Calculated properties

compound & symmetry & functional & result \\
\hline
Cr$_{2}$Se$_{3}$ & R-3c & r²SCAN & mean Bader charge (Cr) 1.26 e; mean Bader charge (Se) -0.84 e \\
Ti$_{2}$Al & P6$_{3}$/mmc & r²SCAN & mean Bader charge (Ti) 0.69 e; mean Bader charge (Al) -1.37 e \\
Pr$_{2}$Pt$_{3}$Si$_{5}$ & Ibam & r²SCAN & mean Bader charge (Pr) 1.60 e; mean Bader charge (Pt) -1.70 e; mean Bader charge (Si) 0.38 e \\
ordered Hf$_{0.375}$Zr$_{0.5}$Ti$_{0.125}$N & R-3m & r²SCAN & mean Bader charge (Hf) 2.13 e; mean Bader charge (Zr) 1.92 e; mean Bader charge (Ti) 1.76 e; mean Bader charge (N) -1.98 e \\
Sc$_{4}$CP & C2/c & r²SCAN & mean Bader charge (Sc) 1.16 e; mean Bader charge (C) -2.52 e; mean Bader charge (P) -2.12 e \\
La$_{2}$FeB$_{10}$ & Pbam & r²SCAN & mean Bader charge (La) 1.73 e; mean Bader charge (Fe) 0.31 e; mean Bader charge (B) -0.38 e \\
Hf$_{3}$CoTe & P2$_{1}$/m & r²SCAN & mean Bader charge (Hf) 1.06 e; mean Bader charge (Co) -1.69 e; mean Bader charge (Te) -1.49 e \\
Hf$_{5}$Cu$_{3}$ & P4/mmm & r²SCAN & mean Bader charge (Cu) -1.22 e \\
AgScO$_{2}$ & P6$_{3}$/mmc & r²SCAN & mean Bader charge (Ag) 0.52 e; mean Bader charge (Sc) 2.09 e; mean Bader charge (O) -1.31 e \\
Ba$_{6}$BiPo$_{2}$I$_{3}$ & C2/m & r²SCAN+rVV10 & mean Bader charge (Ba) 1.28 e; mean Bader charge (Bi) -1.88 e; mean Bader charge (Po) -1.46 e; mean Bader charge (I) -0.95 e \\
Cu$_{2}$PaF$_{8}$ & Fmm2 & r²SCAN+U & mean Bader charge (Cu) 1.19 e; mean Bader charge (Pa) 3.29 e; mean Bader charge (F) -0.71 e \\
Fe$_{3}$Al$_{2}$Si$_{3}$O$_{12}$ & Cc & r²SCAN+U & mean Bader charge (Fe) 1.52 e; mean Bader charge (Al) 2.61 e; mean Bader charge (Si) 3.31 e; mean Bader charge (O) -1.64 e \\
Zr$_{3}$Mn$_{8}$In & P3m1 & r²SCAN & mean Bader charge (Zr) 1.18 e; mean Bader charge (Mn) -0.40 e; mean Bader charge (In) -0.30 e \\
Ag$_{3}$Ga$_{4}$ & P-1 & r²SCAN & mean Bader charge (Ag) -0.19 e; mean Bader charge (Ga) 0.15 e \\
LaScCo$_{4}$B$_{4}$ & P4/mmm & r²SCAN & mean Bader charge (La) 1.51 e; mean Bader charge (Sc) 1.69 e; mean Bader charge (Co) -0.19 e; mean Bader charge (B) -0.61 e \\
HgI$_{2}$Cl & P1 & r²SCAN+rVV10 & mean Bader charge (Hg) 0.63 e; mean Bader charge (I) -0.08 e; mean Bader charge (Cl) -0.48 e \\
Mg$_{3}$Rh$_{4}$Sn$_{4}$ & Immm & r²SCAN & mean Bader charge (Mg) 1.57 e; mean Bader charge (Rh) -1.45 e; mean Bader charge (Sn) 0.27 e \\
Sr$_{2}$AuIn & P2$_{1}$/m & r²SCAN & mean Bader charge (Sr) 1.33 e; mean Bader charge (Au) -1.55 e; mean Bader charge (In) -1.10 e \\
Ce2Ni7-type Th$_{2}$Co$_{7}$ & - & r²SCAN & mean Bader charge (Th) 1.39 e; mean Bader charge (Co) -0.40 e \\
LaFe$_{2}$GeP & I4mm & r²SCAN & mean Bader charge (La) 1.51 e; mean Bader charge (Fe) 0.26 e; mean Bader charge (Ge) -0.84 e; mean Bader charge (P) -1.18 e \\
FrBiCdCl$_{6}$ & P312 & r²SCAN+rVV10 & mean Bader charge (Fr) 0.91 e; mean Bader charge (Bi) 1.76 e; mean Bader charge (Cd) 1.23 e; mean Bader charge (Cl) -0.65 e \\
KAu$_{2}$AsS$_{4}$ & I222 & r²SCAN+rVV10 & mean Bader charge (K) 0.85 e; mean Bader charge (Au) 0.13 e; mean Bader charge (As) 1.12 e; mean Bader charge (S) -0.56 e \\
Gd$_{5}$O$_{4}$(TeO$_{3}$)$_{2}$Br$_{3}$ & C2/m & r²SCAN & mean Bader charge (Gd) 2.17 e; mean Bader charge (Te) 2.33 e; mean Bader charge (Br) -0.73 e; mean Bader charge (O) -1.33 e \\
Hf4CuGa3 & Pmm2 & r²SCAN & mean Bader charge (Hf) 1.39 e; mean Bader charge (Cu) -1.44 e; mean Bader charge (Ga) -1.37 e \\